First-principles data

PBEsol+DMFT predicts that LaCoPb2Si (Fmm2) has a γ of 4.860 mJ/(mol K²).

PBEsol+DMFT predicts that Ti3GaN (R-3m) has a γ of 13.280 mJ/(mol K²).

PBEsol+DMFT predicts that RhCo7 (#225) (at the lattice parameters of RhCu7) has a γ of 143.28 mJ/(mol K²).

PBEsol+DMFT predicts that Ti4TaC5 (#87) (at the lattice parameters of Zr4TaC5) has a γ of 6.62 mJ/(mol K²).